Simulation summary

r2SCAN+U gives Rb2LiVF6 (space group Fm-3m) an EFG tensor eigenvalue Vzz for Rb of 0.35 ×10²¹ V/m², a quadrupole asymmetry parameter for rubidium of 0.00, an abs(CQ) for Rb of 1.12 MHz, a position of the highest-frequency peak in the rubidium NQR spectrum of 0.558 MHz, an EFG tensor eigenvalue Vzz for Li of 0.00 ×10²¹ V/m² and an EFG tensor eigenvalue Vzz for V of 8.39 ×10²¹ V/m².
r2SCAN gives ZrVCo (space group Imma) an EFG tensor eigenvalue Vzz for Zr of -4.33 ×10²¹ V/m², a quadrupole asymmetry parameter for zirconium of 0.99, an abs(CQ) for Zr of 18.4 MHz, a position of the highest-frequency peak in the zirconium NQR spectrum of 4.88 MHz, an EFG tensor eigenvalue Vzz for V of 1.06 ×10²¹ V/m² and a quadrupole asymmetry parameter for vanadium of 0.69.
r2SCAN gives CaC2O4 (space group C2/m) an EFG tensor eigenvalue Vzz for Ca of -1.83 ×10²¹ V/m², a quadrupole asymmetry parameter for calcium of 0.17, an abs(CQ) for Ca of 1.81 MHz and a position of the highest-frequency peak in the calcium NQR spectrum of 0.386 MHz.
r2SCAN gives La2AgCuO2Te2 (space group P-4m2) an EFG tensor eigenvalue Vzz for Cu of -0.79 ×10²¹ V/m², a quadrupole asymmetry parameter for copper of 0.00, an abs(CQ) for Cu of 4.20 MHz, a position of the highest-frequency peak in the copper NQR spectrum of 2.10 MHz, an EFG tensor eigenvalue Vzz for Te of 10.9 ×10²¹ V/m² and a quadrupole asymmetry parameter for tellurium of 0.18.
r2SCAN gives HfRhAu2 (space group Cmcm) an EFG tensor eigenvalue Vzz for Hf of -11.1 ×10²¹ V/m², a quadrupole asymmetry parameter for hafnium of 0.24, an abs(CQ) for Hf of 902 MHz, a position of the highest-frequency peak in the hafnium NQR spectrum of 192 MHz, an EFG tensor eigenvalue Vzz for Rh of 7.09 ×10²¹ V/m² and a quadrupole asymmetry parameter for rhodium of 0.54.
r2SCAN predicts that SnGe2Si (space group I-42d) has an EFG tensor eigenvalue Vzz for Sn of 1.35 ×10²¹ V/m², a quadrupole asymmetry parameter for tin of 0.00, an EFG tensor eigenvalue Vzz for Ge of -2.42 ×10²¹ V/m², a quadrupole asymmetry parameter for germanium of 0.64, an abs(CQ) for Ge of 11.5 MHz and a position of the highest-frequency peak in the germanium NQR spectrum of 1.85 MHz.
r2SCAN+U predicts that CaNiAs2O7 (space group P21/c) has an EFG tensor eigenvalue Vzz for Ca of 2.75 ×10²¹ V/m², a quadrupole asymmetry parameter for calcium of 0.53, an abs(CQ) for Ca of 2.71 MHz, a position of the highest-frequency peak in the calcium NQR spectrum of 0.565 MHz, an EFG tensor eigenvalue Vzz for Ni of 7.92 ×10²¹ V/m² and a quadrupole asymmetry parameter for nickel of 0.05.
r2SCAN predicts that zircon-type HfSiO4 has an EFG tensor eigenvalue Vzz for Hf of 13.7 ×10²¹ V/m², a quadrupole asymmetry parameter for hafnium of 0.00, an abs(CQ) for Hf of 1117 MHz, a position of the highest-frequency peak in the hafnium NQR spectrum of 239 MHz, an EFG tensor eigenvalue Vzz for Si of -2.14 ×10²¹ V/m² and a quadrupole asymmetry parameter for silicon of 0.00.